First-principles data

HfZrSr2O6 (P4mm)
functional: GGA-PBEsol
unit-cell volume: 140.2 Å³
number of atoms in the cell: 10

RbTlMnSe2 (C2/m)
functional: r²SCAN+rVV10
unit cell volume: 624.8 Å³
number of formula units Z: 4

Fe2RhAl3 (P4/mmm)
functional: r²SCAN
unit cell volume: 76.92 Å³
number of formula units Z: 1

Al6PdGd2Si4 (R-3m)
functional: r²SCAN
unit cell volume (hexagonal axes, Z = 3): 762.1 Å³

CdGeSeBr2 (Cmcm)
functional: r²SCAN+rVV10
volume of the unit cell (20 atoms): 547.4 Å³
volume per atom: 27.37 Å³

FeMnNi2 (C2)
functional: r²SCAN
remark: doubtful
unit cell volume: 285.5 Å³
number of atoms in the cell: 24
volume per atom: 11.90 Å³

Pb2Pt (I4/mcm)
functional: SevenNet-l3i5 (machine-learned potential)
unit cell volume (Z = 4): 293.7 Å³

Ni7V (Amm2)
functional: r²SCAN+rVV10
cell volume V: 168.4 Å³
number of formula units Z: 2

tetragonal perovskite TiPbO3
functional: r²SCAN
unit cell volume: 66.20 Å³
number of atoms in the cell: 5
volume per atom: 13.24 Å³

AuBaAs (P-6m2)
functional: MS2
volume of the unit cell (3 atoms): 81.86 Å³

Cu2Pt (C2/m)
functional: optB88-vdW
unit cell volume (12 atoms): 159.8 Å³

Mg3SeTe2 (P3m1)
functional: PET-OMat-S+D3(BJ) (machine-learned potential)
unit cell volume: 366.0 Å³
number of formula units Z: 2

CdEr (Pm-3m)
functional: r²SCAN
volume of the unit cell (2 atoms): 50.02 Å³

NaLiO (P4/nmm)
functional: DFT-LDA
volume of the unit cell (Z = 2): 56.79 Å³

Zr2NbRu3Si3 (Amm2)
functional: GGA-PBEsol
unit-cell volume: 273.4 Å³
number of formula units Z: 2

cubic SnCsBr3 (Pm-3m)
functional: GGA-PBEsol
unit cell volume: 193.4 Å³
number of atoms in the cell: 5
volume per atom: 38.67 Å³